First-principles data

According to mBEEF, Al₅NPAs₃ in Cm has a unit cell volume (Z = 2) of 383.0 Å³ and a volume per atom of 19.15 Å³.
At the N12 level, NbVAl in Imma shows a unit cell volume of 181.8 Å³ and a number of atoms in the cell of 12.
According to SOGGA, AuAs in Cmcm has a unit cell volume (Z = 4) of 166.8 Å³.
At the r2SCAN+rVV10 level, Bi₆Mn₂CrCa₁₅N₆ in P4/mmm shows a unit cell volume (Z = 1) of 652.2 Å³.
According to r²SCAN, NbHf₄C₂N₃ in I4mm has a unit cell volume of 234.6 Å³ and a number of atoms in the cell of 20.
According to r²SCAN, ZnCa₂AsSb in Cmc2₁ has a unit cell volume of 513.7 Å³ and a number of formula units Z of 4.
According to GGA-PBE, SnGe₃ in P6₃mc has a unit cell volume of 215.1 Å³ and a number of formula units Z of 2.
At the PET-OMat-S (machine-learned potential) level, NiMn₄Nb₅ in P4/mmm shows a unit cell volume (Z = 1) of 145.3 Å³.
According to r2SCAN+rVV10, La₂KSe₃ in P-3m1 has a unit cell volume of 182.3 Å³, a number of atoms in the cell of 6 and a volume per atom of 30.39 Å³.
According to SevenNet-0+D3(BJ) (machine-learned potential), Al₄SrBaO₈ in P1 has a unit cell volume of 202.6 Å³, a number of formula units Z of 1 and a volume per atom of 14.47 Å³.
According to r2SCAN+rVV10, Lu₃NaC in P-3m1 has a unit cell volume (Z = 2) of 248.0 Å³ and a volume per atom of 24.80 Å³.
At the revTPSS level, AgCuPt₃W in I4/mmm shows a unit cell volume (Z = 4) of 355.0 Å³.